Sn3AgLa3 (C2/m); r2SCAN; ρ_calc: 7.02 g cm⁻³; decomposition energy ΔE_d (compound minus competing phases): 27 meV atom⁻¹; atomization energy per atom: 4.30 eV/atom; Fermi-level density of states: 0.46 per eV per atom
In4Al3P5Sb2 (Cm), Ga substituting for Al (site 3 of 3), 16.7% Ga; DD-RSH-CAM; calculated largest gap near E_F: 1.163 eV; calculated E_LUMO − E_HOMO: 1.163 eV